DFT results

formula & system & functional & remark & result \\
\hline
amorphous Al₄₀O₆₀ (at.%) & Ca-on-Al substitution & DFT-HSE06 & this method failed its lab check; a learned potential made the glass; the carrier often lies away from the defect & standard deviation of the (0/-1) trap level above EV among sites 0.35 eV \\
amorphous In–Ga–Zn–O (14.3 at.% In, 14.3 at.% Ga, 14.3 at.% Zn and 57.1 at.% O) & Re$_{Ga}$ & DFT-HSE06 & this method failed its lab check; a learned potential made the glass; often metastable & standard deviation of the (+1/0) trap level above EV among sites 0.20 eV \\